Calculations on Li3CuO2 (space group P4_2/mcm) with r2SCANh yield a net moment of 0.0 μB/atom. With r²SCAN, we obtain for TaIr (space group Pm-3m) a net moment of 0.0 μB/atom.